Calculated properties

| Crystal | Space group | Method | Result |
|---|---|---|---|
| Hf3Ge2P | #71 | DFT-r2SCAN | resistivity times mean free path along worst axis 20.9 ×10⁻¹⁶ Ω m² |
| Sc2InGaN4 | P3m1 | GW (G0W0@r²SCAN) | theoretical smallest direct gap 2.477 eV |